Simulation summary

orthorhombic CaMg₂Pt [Cmcm, orthorhombic] was studied in r²SCAN, where its net magnetisation equals 0.00 μB per formula unit. Within GGA-PBE, orthorhombic Cs₂Ni₃S₄ [Fmmm, orthorhombic] is found to have a magnetic moment per formula unit of 0.00 μB. Within r2SCAN+rVV10, tetragonal Na₂MgSiS₄ [I4̄2m, tetragonal] is found to have a total magnetic moment of 0.00 μB per formula unit. Within r²SCAN, monoclinic BiAsO₄ [C2/c, monoclinic] is found to have a magnetic moment of 0.00 μB per formula unit. orthorhombic Sr₂Cu₂Al [Immm, orthorhombic] was studied in r²SCAN, where its magnetic moment per formula unit equals 0.00 μB. Within r2SCAN+rVV10, orthorhombic (NH₄)₄P₄O₁₂ [Cmce, orthorhombic] is found to have a total magnetic moment per formula unit of 0.00 μB. Within r2SCAN+rVV10, monoclinic Rb₂NaAu₃Bi₂ [P2₁/m, monoclinic] is found to have a net magnetic moment per f.u. of 0.00 μB. Within r²SCAN, tetragonal ScTi₄Fe₅ [P4/mmm, tetragonal] is found to have a total magnetic moment of 0.00 μB per formula unit. tetragonal Fe₄AlSb₂ [I4/mcm, tetragonal] was studied in r²SCAN, where its net moment equals 9.46 μB/formula unit. Co4NiAg3 [Cmmm] was studied in N12 (remark: another spin order may be lower), where its net magnetic moment per f.u. equals 6.89 μB. Within r²SCAN, hexagonal Li₂Os₂B [P6₃/mmc, hexagonal] is found to have a magnetic moment per formula unit of 0.23 μB. Within r²SCAN, cubic CoTeSe [P2₁3, cubic] is found to have a magnetic moment per formula unit of 1.0 μB. Within PBE+U, tetragonal LiNiVF₆ [P4₂nm, tetragonal] is found to have a total spin moment per formula unit of 0.00 μB. rhombohedral Ra₂MnCl₆ [R3̄, rhombohedral] was studied in r²SCAN, where its magnetic moment per formula unit equals 0.00 μB. trigonal AlSiTe₃ [P3̄1m, trigonal] was studied in r2SCAN+rVV10, where its net magnetic moment equals 0.00 μB/formula unit. Within r²SCAN, rhombohedral Li₇TaO₆ [R3, rhombohedral] is found to have a net magnetic moment of 0.00 μB per formula unit. Within r²SCAN, monoclinic MnPt₂Co₃ [C2/m, monoclinic] (remark: another spin order may be lower) is found to have a magnetic moment per formula unit of 10.55 μB. tetragonal Ti₂Al₅Si [P4̄m2, tetragonal] was studied in r²SCAN, where its total spin moment equals 0.00 μB/formula unit. monoclinic Tb₂Sc₃S₇ [C2/m, monoclinic] was studied in r²SCAN (remark: 4f moments left out), where its total spin moment equals 0.00 μB/formula unit. Within r2SCAN+rVV10, orthorhombic K₂NaGaAs₂ [Ibam, orthorhombic] is found to have a magnetic moment of 0.00 μB/formula unit. cubic HfWSi [F4̄3m, cubic] was studied in r²SCAN (remark: the magnetic order is undecided), where its magnetic moment equals 0.47 μB/formula unit. Within r²SCAN, BiSc31O32(O2)16 [Cm] is found to have a total magnetic moment per formula unit of 0.00 μB. Within r²SCAN, EuI2·2H2O [C2/c] is found to have a magnetic moment per formula unit of 7.00 μB. triclinic K₃Ag₃F₁₃ [P1̄, triclinic] was studied in r²SCAN (remark: the magnetic order is undecided), where its total magnetic moment per formula unit equals 1.00 μB.